DFT (r2SCAN) run on Y2Mn3NiSi4 in P-4m2 (remark: another spin order may be lower) finished: total spin moment = 8.28 μB/formula unit
DFT (r2SCAN) run on Cs3GeI3Br2 in Amm2 finished: total spin moment = 0.00 μB/formula unit
r2SCAN+rVV10 run on Ba2GaGeN in P21/m finished: total spin moment = 0.00 μB/formula unit
DFT (r2SCAN) run on Ca2SnSe3 in C2/m finished: total spin moment = 0.00 μB/formula unit
DFT (r2SCAN) run on Cs2GeICl3 in Pnma finished: total spin moment = 0.00 μB/formula unit
DFT (PBEsol) run on Ti3Zn2Ga in Cmmm finished: total spin moment = 0.00 μB/formula unit
r2SCAN+rVV10 run on Ag2ZnSnS3 in Cc finished: total spin moment = 0.00 μB/formula unit
DFT (r2SCAN) run on Ti5Sn3C3 in R3m finished: total spin moment = 0.00 μB/formula unit
r2SCAN+rVV10 run on La4Ir9B2 in P-3m1 finished: total spin moment = 0.00 μB/formula unit
DFT (r2SCAN) run on Ce3Ni2Al3B in P-62m finished: total spin moment = 2.36 μB/formula unit
hybrid DFT (HSE06) run on MnCuP in P4222 finished: total spin moment = 0.00 μB/formula unit
DFT (r2SCAN) run on ScFeCo2 in Fm-3m finished: total spin moment = 5.05 μB/formula unit
AM05 run on Co2PdNi4 in I4mm (remark: another spin order may be lower) finished: total spin moment = 6.21 μB/formula unit
DFT (r2SCAN) run on MnMoN2 in Pbcm finished: total spin moment = 0.00 μB/formula unit
r2SCAN+U+rVV10 run on FeV2O4 in Fd-3m finished: total spin moment = 0.00 μB/formula unit
DFT (r2SCAN) run on Ni2FeS3 in C2221 finished: total spin moment = 0.00 μB/formula unit
DFT (r2SCAN) run on TaVO5 in P4/nmm finished: total spin moment = 0.00 μB/formula unit
DFT (PBE) run on BaIrIn2 in Cmcm finished: total spin moment = 0.00 μB/formula unit
r2SCAN+U run on RbNa2Np2O7 in P-1 finished: total spin moment = 0.00 μB/formula unit
DFT (r2SCAN) run on Cs2Rb in P42/mnm finished: total spin moment = 0.00 μB/formula unit
r2SCAN+rVV10 run on NdNiBN in P4/nmm (remark: 4f moments left out) finished: total spin moment = 0.00 μB/formula unit
DFT (r2SCAN) run on Au3InO6 in R-3 finished: total spin moment = 0.00 μB/formula unit
r2SCAN+rVV10 run on Ba3I5Cl in Imm2 finished: total spin moment = 0.00 μB/formula unit
DFT (r2SCAN) run on LiGdS2 in R-3m (remark: the magnetic order is undecided) finished: total spin moment = 7.0 μB/formula unit
r2SCAN+rVV10 run on Cu2Nb2Se3S in P21/m finished: total spin moment = 0.00 μB/formula unit
DFT (r2SCAN) run on Na7Pd4As in P3m1 finished: total spin moment = 0.00 μB/formula unit
r2SCAN+rVV10 run on Hg2CdTeS2 in Cmc21 finished: total spin moment = 0.00 μB/formula unit
r2SCANh run on NiTa3S6 in P6322 finished: total spin moment = 1.33 μB/formula unit
r2SCAN+U run on NiTeO4 in P21/c finished: total spin moment = 0.00 μB/formula unit
r2SCAN+rVV10 run on Hg3Ge23 in Pm-3n finished: total spin moment = 0.00 μB/formula unit
r2SCAN+rVV10 run on CsY3In2Se6 in P-1 finished: total spin moment = 0.00 μB/formula unit
r2SCAN+rVV10 run on NaTlO2 in R-3m finished: total spin moment = 0.00 μB/formula unit